DFT results

monoclinic TiSTe (space group P2/m), 2D form, 1-layer
functional: rVV10
energy of cleavage: 0.45 J/m²

rhombohedral Y3S2 (space group R-3c)
functional: r2SCAN
net spin moment: 0.00 Bohr magnetons per atom

hexagonal Fe7B3 (space group P6_3mc)
functional: r²SCAN + spin-orbit coupling
MAE density: -1.65 MJ/m³
magnetocrystalline energy: -0.14 meV per magnetic atom
μ₀M_spin: 1.96 T

monoclinic Au5Ge2Sb2 (space group C2/m)
functional: r2SCAN
imaginary part of the interband dielectric function at 0.5 eV: 94
imaginary part of the interband dielectric function at 0.75 eV: 61
imaginary part of the interband dielectric function at 1 eV: 44
imaginary part of the interband dielectric function at 1.25 eV: 35
imaginary part of the interband dielectric function at 1.5 eV: 31
imaginary part of the interband dielectric function at 2 eV: 20

ScAuSn(110) with a CdCN2(11-20) overlayer
functional: r²SCAN+rVV10 with HSE06 band edges
valence band lineup (CdCN2 measured from ScAuSn): -2.21 eV
conduction band lineup (CdCN2 measured from ScAuSn): 1.24 eV

mikasaite (iron(III) sulfate)
functional: r²SCAN+U
c_v at 298 K: 0.675 J/g·K

a-Ge17Sb8Te75
functional: r²SCAN+rVV10
remark: a learned potential made the glass
material density: 5.619 g cm⁻³
E: 20.540 GPa
mean coordination: 2.533
average distance between bonded atoms: 2.762 Å
energy of formation: 0.060 eV/atom

monoclinic C15H18O5S2 (space group Cc)
functional: r²SCAN+rVV10
energy separation ΔE to the next valence band: 0.00 eV

hexagonal LiVSeS (space group P6_3mc)
functional: r2SCAN
nearest-neighbour V–S distance: 2.44 Å
nearest-neighbour V–Se distance: 2.53 Å
nearest-neighbour Li–S distance: 2.54 Å

rhombohedral Tm6SbO12 (space group R-3)
functional: r2SCAN
nearest-neighbour Sb–O distance: 2.00 Å
nearest-neighbour Tm–O distance: 2.16 Å

Na3Rh2USe6 (space group C2/m)
functional: r2SCAN
absolute local spin moment on U including SOC: 2.02 μB

orthorhombic BaSnOTe (space group Pnma)
functional: r²SCAN+rVV10
phonon cut-off frequency ν_max: 578 cm^-1
first moment of the normalized phonon density of states: 157 cm^-1
Debye temperature from the first moment of the phonon density of states: 300 K
largest gap in the vibrational density of states (VDOS): 212 cm^-1
E_ZPE: 29.1 meV atom⁻¹
c_v at 298 K: 0.232 J/g·K

monoclinic Ba6Au3Sb2As (space group C2/m), C2/m site ordering
functional: r²SCAN+D4+SOC
remark: doubtful: it includes the strain energy of another functional's geometry
energy relative to the Immm ordering: 0.196 meV atom⁻¹

Ba4Nb2TeO12 (space group R3m), electrons
functional: r²SCAN + spin-orbit coupling
Seebeck coefficient (1e+18 cm⁻³ doping, 900 K): -796 μV/K
Seebeck coefficient (1e+19 cm⁻³ doping, 900 K): -598 μV/K
Seebeck coefficient (1e+20 cm⁻³ doping, 900 K): -400 μV/K
Seebeck coefficient (1e+21 cm⁻³ doping, 900 K): -205 μV/K

ThCr2Si2-type NpCo2Si2
functional: PBEsol
remark: not the ground state
density of states N(E) averaged over approximately E_F ± 0.2 eV: 1.715 states/eV per atom
spin polarisation in the vicinity of the Fermi level: 67.96 %
maximum local spin moment: 3.144 μB

monoclinic Sr2BiZrO6 (space group P2_1/c)
functional: r2SCAN
volume per atom: 14.7 Å^3/atom

BaPb2HgF8 (space group Pmmm)
functional: r²SCAN + spin-orbit coupling
spin splitting of the valence band: 0.00 meV
α (VB spin splitting): 0.00 eV Å
spin splitting of the conduction band: 0.00 meV
linear spin-splitting coefficient of the conduction band: 0.00 eV Å

AgTi4(PO4)6 (space group P-1), (100) surface, ending in AgO (out of AgO2) over O
functional: r2SCAN
work function φ: 7.19 eV

tetragonal Nb2SiGeSe2 (space group P-4m2)
functional: r²SCAN+D3(BJ)
volume per atom: 18.6 Å^3/atom

triclinic Sn4SbAs2 (space group P1)
functional: HSE06
computed band gap E_g: 0.00 eV

cubic Y3Ru4Ge13 (1 1 0) surface (space group Pm-3n), top layer half a layer of Ru2Ge, then 3 Ge
functional: r2SCAN
half the trace of the surface stress tensor (tensile positive): 0.4 N/m

rhombohedral Bi3AlTe6 (space group R3m)
functional: LDA
min. optical phonon freq. at Γ (imag. as negative): 21.23 cm^-1

Ba3PtAu2Sb3 (space group R32), on the lattice of Ba3PtAu2As3
functional: r²SCAN+rVV10
density of states N(E) averaged over approximately E_F ± 0.2 eV: 0.181 states/eV per atom

monoclinic CaSn3S4 (space group Pm)
functional: r²SCAN+rVV10
compression modulus: 44 GPa